Calculated properties

| crystal | space group | method | E<sub>f</sub> [eV/atom] |
|---|---|---|---|
| Ti2N2IBr | Pmmn | rev-vdW-DF2 | -1.37 |
| Au<sub>2</sub>ZrY | No. 225 | PBE | -0.62 |
| Sn<sub>2</sub>CaSrS<sub>4</sub> | No. 99 | r²SCAN | -1.40 |
| Sn<sub>2</sub>PS | No. 166 | r²SCAN | -0.17 |
| Ba2NI | P-3m1 | r²SCAN+rVV10 | -1.31 |
| AlMgSi | No. 129 | PBEsol | -0.04 |
| antiperovskite InLa<sub>3</sub>N | - | r²SCAN | -1.04 |
| TlLu6Sc5O18 | P21/c | r²SCAN | -3.54 |